DFT results

compound  space group  theory  result
PbGe₇  P3m1, no. 156  LDA  cell volume 196.5 Å³; number of formula units Z 1; volume per atom 24.56 Å³
Co2Pt2Cu3  C2/m  PBEsol  unit cell volume 173.1 Å³; number of formula units Z 2; volume per atom 12.37 Å³
Rh₃IrAl₄  P4/mmm, no. 123  optB88-vdW  volume of the conventional unit cell 110.4 Å³; number of atoms in the cell 8
RbAuO₂  Cmcm, no. 63  WC  volume of the unit cell (16 atoms) 352.2 Å³
BaMg₂Au₂  I4/mmm, no. 139  r2SCAN  unit-cell volume (Z = 2) 251.9 Å³; volume per atom 25.19 Å³
La5Cd2Sn  I4/mcm  r²SCAN+D3(BJ)+SOC  unit cell volume (32 atoms) 1011 Å³; volume per atom 31.58 Å³
C15 YFe₂  -  revTPSS  unit cell volume (24 atoms) 371.3 Å³
rhombohedral LaAlO3  R-3c  MACE-MPA-0 (machine-learned potential)  volume of the unit cell (hexagonal axes, Z = 6) 335.2 Å³; volume per atom 11.17 Å³